Calculated properties

r2SCAN+rVV10 predicts that P21/m HfTe3(001) on I4/m Ga2Te5(121) (remark: this method failed a lab check: work of separation) has a work of interfacial separation of 0.27 J/m2.
r2SCAN+rVV10 predicts that YB6(110) [Pm-3m] on an InGaAs2(001) [P-4m2] [zincblende (100)] substrate, fit 4 (remark: this method failed a lab check: work of separation) has a work of interfacial separation of 1.54 J/m2.